With PBEsol+DMFT, we obtain for InMn2P2 in Cmmm, no. 65 (in the Mn2InB2 lattice) a γ of 8.515 mJ/(mol K²).

With r²SCAN+rVV10, we obtain for Ca2AgAuSb2 in Pm a convex hull distance ΔE_hull of 43 meV per atom, a crystal binding energy relative to isolated atoms of 3.65 eV per atom, a density of states at the Fermi energy of 0.01 per eV per atom, an unrenormalized Sommerfeld coefficient γ_0 of 0.12 mJ/(mol K²), a density ρ of 6.80 g/cm^3 and a SOC-corrected formation energy of -0.817 eV per atom.